Task: estimate the r2SCAN+rVV10 result for tetragonal Ba2TiSi2O8(100) on a rhombohedral Ga2O3(0001) substrate.
Answer: separation work 1.22 J/m2, minimum interfacial distance 1.83 Å and interface dipole potential -0.74 eV

Task: estimate the r2SCAN+rVV10 result for CsPt4InSn4 (P-6m2).
Answer: magnetization M 0.00 μ_B/atom

Task: estimate the r²SCAN result for the 155Gd Mössbauer spectrum of GdCrB4 (Pbam, no. 55).
Answer: isomer shift δ at the Gd site referred to a source embedded in SmPd3 0.48 mm/s, electric quadrupole interaction parameter eQV_zz for gadolinium -2.32 mm/s, Vzz at the Gd nucleus -5.27 ×10²¹ V/m² and asymmetry parameter of the electric field gradient at Gd 0.77

Q: What does HSE give for iron incorporated on the zinc sublattice in ZnMoTeO6 (P2_12_12, no. 18)?
A: The (0/+1) CTL above the VBM is 2.30 eV and the (0/+1) CTL below the CBM is 1.83 eV.

Q: What does HSE06 with spin–orbit coupling give for potassium monophosphide (P2_12_12_1, no. 19)?
A: The S (undoped, 900 K) is -457 uV/K.

Q: What does r²SCAN give for potassium lutetium diphosphate (P2_1/c, no. 14) (at T = 300 K)?
A: The wavenumber below which vibrational modes carry 50% of the heat current is 41 1/cm and the wavenumber below which vibrational modes carry 90% of the heat current is 334 1/cm.

Task: estimate the r²SCAN result for the (101) facet of V2Si (Pnma, no. 62) (Si termination above V).
Answer: WF 4.29 eV

Q: What does r²SCAN give for LiZn5F12 (Cmmm, no. 65)?
A: The ΔEf is -2.51 eV atom⁻¹.

Q: What does r²SCAN give for Gd and Y on each other's sites in Gd7YO12 (I2_12_12_1, no. 24) (charge: 0)?
A: The swap energy ΔE_swap for two nearby atoms is -0.03 eV.

Task: estimate the r²SCAN result for NbCoRhGa (F-43m).
Answer: perceptual lightness L* 79, colour parameter a* -1, CIELAB b* (+ yellow, − blue) 1 and CIELAB chroma C* 2

Task: estimate the PET-OMat-S (machine-learned potential) result for La2FeGaC (P4/mmm, no. 123).
Answer: wavenumber of the lowest-lying optical phonon at the Brillouin zone centre (negative if imaginary) 53.96 1/cm

Task: estimate the r²SCAN result for UN2 (Fm-3m).
Answer: bulk modulus K 270 GPa

Task: estimate the HSE result for the (001) surface of Co3Ni (Pmmn) (12.8 Å film).
Answer: calculated VBM–CBM gap 0.00 eV

Task: estimate the r²SCAN result for ordered Mg1.5Zn0.5Ga (Ibam, no. 72).
Answer: unscreened Drude plasma frequency ħω_p 6.05 eV, minimum unscreened plasma energy over polarizations 4.42 eV, lowest plasmon energy 12.81 eV, solar absorptance at zero transmittance 30 %, visible light transmittance of a 10 nm film 7 % and energy width ΔE of the hyperbolic window 0.00 eV

As measured, CaBe2(PO4)2 (P21/c) has a refractive index of 1.604 (hurlbutite, single crystal, at 589 nm, greatest principal value).
Task: estimate the r2SCAN shifted to the HSE06 gap result for CaBe2(PO4)2 (P21/c).
Answer: refractive index in the long-wavelength limit 1.60, high-frequency relative permittivity 2.56, n at 589 nm 1.61, zero-frequency electronic birefringence Δn(0) 0.010, optical anisotropy Δn (589 nm) 0.011 and Abbe coefficient 89

Q: What does HSE06 with spin–orbit coupling give for electrons in Ag2BeSiTe4 (I-4)?
A: The thermopower S with 1e+18 carriers/cm³ at 900 K is -603 uV/K, the thermopower S with 1e+19 carriers/cm³ at 900 K is -406 uV/K, the thermopower S with 1e+20 carriers/cm³ at 900 K is -224 uV/K and the thermopower S with 1e+21 carriers/cm³ at 900 K is -96 uV/K.

Task: estimate the r2SCAN+rVV10 result for Sn5GeSe6 (C2/m, no. 12).
Answer: Vzz at the Ge nucleus 0.95 ×10²¹ V/m², magnitude of e²qQ/h at the Ge site 4.50 MHz and Ge NQR frequency ν_NQR (highest line) 0.748 MHz

Task: estimate the r2SCAN with HSE06 band edges result for erbium incorporated on the aluminum sublattice in Al2CS (I-42d, no. 122) (in the growth environment that most promotes this defect).
Answer: defect formation energy at the valence band maximum (q = +2) 1.64 eV, defect formation energy at the valence band maximum (q = +1) 1.83 eV and defect formation energy at the valence band maximum (q = 0) 2.71 eV

Q: What does r²SCAN give for PdCu6Au12 (R-3)?
A: The N(EF) is 0.29 per eV per atom.

Task: estimate the r2SCAN+rVV10 result for Rb5KAt6 (C2/m).
Answer: Vzz at the K nucleus 0.021 ×10²¹ V/m², asymmetry parameter of the electric field gradient at K 0.97, magnitude of e²qQ/h at the K site 0.031 MHz and K NQR frequency ν_NQR (highest line) 0.018 MHz

Task: estimate the r2SCAN with HSE06 band edges result for Mn on Mg's site in Mg2Ti3O8 (P63mc) (site 2b at 1/3 2/3 0.39, in the growth that favours it most).
Answer: defect formation energy at the valence band maximum (q = +4) -8.52 eV, defect formation energy at the valence band maximum (q = +3) -7.29 eV, defect formation energy at the valence band maximum (q = +2) -6.09 eV, defect formation energy at the valence band maximum (q = +1) -3.17 eV and defect formation energy at the valence band maximum (q = 0) -0.05 eV

Task: estimate the r²SCAN result for SrCaSn (P6_3/mmc, no. 194).
Answer: average atomic basin volume of strontium from Bader analysis 23.0 Å^3, average atomic basin volume of calcium from Bader analysis 17.1 Å^3 and average atomic basin volume of tin from Bader analysis 60.0 Å^3

Q: What does r²SCAN give for MoAlSb (I4mm, no. 107)?
A: The ⟨q_Bader⟩(Mo) is -0.50 e, the ⟨q_Bader⟩(Al) is 1.18 e and the ⟨q_Bader⟩(Sb) is -0.68 e.

Q: What does r2SCAN+U give for LiFe(AsO4)(OH) (P-1, no. 2)?
A: The shear modulus μ is 50.3 GPa, the E-modulus is 125 GPa, the Poisson's ratio σ is 0.25, the volumetric mass density is 3.87 g/cm3, the incompressibility K is 80.8 GPa and the universal anisotropy factor AU is 0.35.